Calculated properties

## Ti4CuNi (P4/mmm, #123), at 8 GPa
PBEsol+DMFT results
electronic heat capacity coefficient γ: 10.392 mJ/(mol K²)

## ordered In0.2Al0.8N (Cmc21, #36)
first-order quasi-harmonic phonons in HSE06 (with r2SCAN's k-mesh correction) results
mean linear thermal expansion at 300 K by HSE06: 3.1 10⁻⁶/K
mean linear thermal expansion from 300 to 1000 K by HSE06: 4.8 10⁻⁶/K
mean Grüneisen parameter at 300 K by HSE06: 0.76
thermal pressure coefficient at 300 K by HSE06: 1.79 MPa/K
Reuss bulk modulus at 300 K by HSE06: 191.5 GPa
heat capacity at constant pressure at 300 K by HSE06: 32.0 J/(mol K)

## Ag3O (P-31m, #162)
r2SCAN meta-GGA results
isochoric heat capacity (50 K): 39.2 J/(mol K)
isochoric heat capacity (100 K): 67.2 J/(mol K)
isochoric heat capacity (200 K): 87.2 J/(mol K)
isochoric heat capacity (298 K): 93.6 J/(mol K)
isochoric heat capacity (600 K): 98.0 J/(mol K)
isochoric heat capacity (1000 K): 99.2 J/(mol K)

## Y3CoGa3Si2 (P-62m)
r2SCAN meta-GGA results
energy above hull: 110 meV/atom
cohesive energy: 4.57 eV/atom
states at Fermi level: 0.23 per eV per atom
unenhanced Sommerfeld coefficient: 4.86 mJ/(mol K²)
density: 5.86 g/cm³

## Hf3TaV8 (P3m1, #156)
r2SCAN meta-GGA results
energy above hull: 32 meV/atom
cohesive energy: 5.37 eV/atom
states at Fermi level: 1.25 per eV per atom
unenhanced Sommerfeld coefficient: 35.5 mJ/(mol K²)
density: 9.73 g/cm³
formation energy with spin-orbit coupling: -0.008 eV/atom

## AgIn with gold occupying 5 out of 10 silver sites
r2SCAN meta-GGA results
remark: it fails the test of stability
volume change on forming from the elements: -1.50 %
heat of formation: -0.121 eV/atom
energy above competing phases: 0.11 eV/atom

## amorphous Co–Zr–B (87 at.% Co, 7 at.% Zr and 6 at.% B)
r2SCAN meta-GGA results
remark: a learned potential made the glass; some cells are partly ordered
vibrational entropy at 300 K: 3.51 k_B per atom
zero-point energy: 38.6 meV/atom

## Mg5InGa2 (Imm2)
r2SCAN meta-GGA results
energy above hull: 66 meV/atom
cohesive energy: 2.17 eV/atom
states at Fermi level: 0.37 per eV per atom
unenhanced Sommerfeld coefficient: 7.04 mJ/(mol K²)
density: 3.80 g/cm³

## MgAl2Se4 (P-42m, #111)
PET-OMAD-S (machine-learned potential) results
lowest optical phonon at the zone centre (negative if imaginary): 81.73 cm⁻¹
mean linear thermal expansion coefficient at 300 K: 10.91 10⁻⁶/K
mean Grüneisen parameter at 300 K: 0.855
heat capacity at constant pressure at 300 K: 160.02 J/(mol K)
entropy at 298.15 K: 226.80 J/(mol K)

## Pu2Ir5B4 (Fmmm, #69)
r2SCAN meta-GGA results
energy above hull: 0.0 meV/atom
cohesive energy: 6.81 eV/atom
states at Fermi level: 0.42 per eV per atom
unenhanced Sommerfeld coefficient: 10.9 mJ/(mol K²)
density: 16.09 g/cm³
formation energy with spin-orbit coupling: -0.717 eV/atom

## CrRh3, (100) film, about 8 Å thick, with Ga for the outermost Cr
PBEsol+DMFT results
electronic heat capacity coefficient γ: 21.640 mJ/(mol K²)

## GaAl5Sb6 (C222)
DFT (PBEsol) results
lowest optical phonon at the zone centre (negative if imaginary): 55.15 cm⁻¹
mean linear thermal expansion coefficient at 300 K: 4.239 10⁻⁶/K
mean Grüneisen parameter at 300 K: 0.522
heat capacity at constant pressure at 300 K: 275.9 J/(mol K)
entropy at 298.15 K: 409.6 J/(mol K)

## ErRh2B2C (I4/mmm, #139)
r2SCAN meta-GGA results
energy above hull: 15 meV/atom
states at Fermi level: 0.33 per eV per atom
unenhanced Sommerfeld coefficient: 4.62 mJ/(mol K²)
density: 9.30 g/cm³

## Zr5SnSb3 (P63/mcm, #193)
r2SCAN meta-GGA results
energy above hull: 33 meV/atom
cohesive energy: 5.13 eV/atom
states at Fermi level: 0.66 per eV per atom
unenhanced Sommerfeld coefficient: 14.04 mJ/(mol K²)
density: 7.84 g/cm³
formation energy with spin-orbit coupling: -0.762 eV/atom

## Zn6Ga5Al (C2/m, #12)
r2SCAN meta-GGA results
energy above hull: 77 meV/atom
cohesive energy: 2.14 eV/atom
states at Fermi level: 0.26 per eV per atom
unenhanced Sommerfeld coefficient: 7.3 mJ/(mol K²)
density: 6.65 g/cm³

## La3CoZn (C2/m, #12)
r2SCAN meta-GGA results
energy above hull: 57 meV/atom
cohesive energy: 3.71 eV/atom
states at Fermi level: 0.68 per eV per atom
unenhanced Sommerfeld coefficient: 8.05 mJ/(mol K²)
density: 6.73 g/cm³

## Ta2NbCN2 (Ama2, #40), on the lattice of Ta2VCN2
PBEsol+DMFT results
electronic heat capacity coefficient γ: 3.024 mJ/(mol K²)

## Ti3Rh (Pm-3n, #223)
PBEsol+DMFT results
electronic heat capacity coefficient γ: 18.732 mJ/(mol K²)

## K4CdP2 (R-3m, #166)
r2SCAN+rVV10 results
isochoric heat capacity (50 K): 81.9 J/(mol K)
isochoric heat capacity (100 K): 132.3 J/(mol K)
isochoric heat capacity (200 K): 160.3 J/(mol K)
isochoric heat capacity (298 K): 167.3 J/(mol K)
isochoric heat capacity (600 K): 172.9 J/(mol K)
isochoric heat capacity (1000 K): 173.6 J/(mol K)

## Ba2TeO5 (Pnma), element: Te
r2SCAN+rVV10, harmonic results
ratio of the lowest phonon gap's upper edge to its lower (1 if there is no gap) by r2SCAN: 1.12
zero-point energy by r2SCAN: 56.9 meV per atom
vibrational entropy at 298 K by r2SCAN: 197.6 J/(mol K)
mean frequency of Te's vibrations by r2SCAN: 248 cm⁻¹
mean force constant of Te by r2SCAN: 704 N/m
root-mean-square displacement of Te along one axis at 0 K by r2SCAN: 0.029 Å

## Ag2HgI4 (P-42m, #111)
DFT (PBEsol) results
lowest optical phonon at the zone centre (negative if imaginary): 24.79 cm⁻¹
mean linear thermal expansion coefficient at 300 K: 17.66 10⁻⁶/K
mean Grüneisen parameter at 300 K: 0.735
heat capacity at constant pressure at 300 K: 174.16 J/(mol K)
entropy at 298.15 K: 390.67 J/(mol K)
experiment: Ag2HgI4 (I-4): heat capacity 47.4 cal/(mol K) (298 K)

## Au5ZnSn (P4/mmm, #123)
r2SCAN meta-GGA results
energy above hull: 109 meV/atom
cohesive energy: 3.13 eV/atom
states at Fermi level: 0.32 per eV per atom
unenhanced Sommerfeld coefficient: 5.32 mJ/(mol K²)
density: 14.79 g/cm³
formation energy with spin-orbit coupling: -0.002 eV/atom

## Sr5SnSe6 (C2/m, #12)
r2SCAN+rVV10 results
isochoric heat capacity (50 K): 138 J/(mol K)
isochoric heat capacity (100 K): 238 J/(mol K)
isochoric heat capacity (200 K): 282 J/(mol K)
isochoric heat capacity (298 K): 292 J/(mol K)
isochoric heat capacity (600 K): 298 J/(mol K)
isochoric heat capacity (1000 K): 299 J/(mol K)

## Hf6ON (R-3, #148)
r2SCAN meta-GGA results
energy above hull: 4 meV/atom
cohesive energy: 6.98 eV/atom
states at Fermi level: 0.36 per eV per atom
unenhanced Sommerfeld coefficient: 6.72 mJ/(mol K²)
density: 13.25 g/cm³
formation energy with spin-orbit coupling: -1.255 eV/atom

## Ca5Zn2Bi5 (C2/m, #12)
r2SCAN+rVV10 results
energy above hull: 119 meV/atom
cohesive energy: 2.97 eV/atom
states at Fermi level: 0.35 per eV per atom
unenhanced Sommerfeld coefficient: 10.0 mJ/(mol K²)
density: 6.57 g/cm³
formation energy with spin-orbit coupling: -0.682 eV/atom

## LaCoC (P21/c), (010) surface, 9.4 Å film
PBEsol+DMFT results
electronic heat capacity coefficient γ: 3.000 mJ/(mol K²)

## Ba3InCl3F6 (P63/m, #176)
r2SCAN meta-GGA results
isochoric heat capacity (50 K): 95 J/(mol K)
isochoric heat capacity (100 K): 191 J/(mol K)
isochoric heat capacity (200 K): 270 J/(mol K)
isochoric heat capacity (298 K): 298 J/(mol K)
isochoric heat capacity (600 K): 317 J/(mol K)
isochoric heat capacity (1000 K): 321 J/(mol K)

## RbLaCuSe3 (Cmcm)
r2SCAN+rVV10 results
energy above hull: 102 meV/atom
cohesive energy: 4.26 eV/atom
states at Fermi level: 0.39 per eV per atom
unenhanced Sommerfeld coefficient: 5.52 mJ/(mol K²)
density: 4.97 g/cm³

## TiO2 (Pbcn)
r2SCAN, harmonic, at constant volume results
harmonic heat capacity at 298 K by r2SCAN: 55.8 J/(mol K)
experiment: TiO2 (rutile, P42/mnm): heat capacity 13.16 cal/(mol K) (298 K)

## Sc3CoNi2 (P4/mmm, #123)
PBEsol+DMFT results
electronic heat capacity coefficient γ: 10.806 mJ/(mol K²)

## Zr2TiV3N8 (Cm, #8)
PBEsol+DMFT results
electronic heat capacity coefficient γ: 10.01 mJ/(mol K²)

## CuZnPdO4 (Imma, #74)
r2SCAN meta-GGA results
isochoric heat capacity (50 K): 17.5 J/(mol K)
isochoric heat capacity (100 K): 51.1 J/(mol K)
isochoric heat capacity (200 K): 103.6 J/(mol K)
isochoric heat capacity (298 K): 133.0 J/(mol K)
isochoric heat capacity (600 K): 161.7 J/(mol K)
isochoric heat capacity (1000 K): 170.1 J/(mol K)